* tetragonal SrTa2Sb2O9 (space group I4/mmm, tetragonal): DFT-HSE06 total magnetic moment 0.00 μB per formula unit
* tetragonal Ag2Ba3O4Br (space group P4/mmm, tetragonal): r2SCAN+rVV10 net moment 0.00 μB/formula unit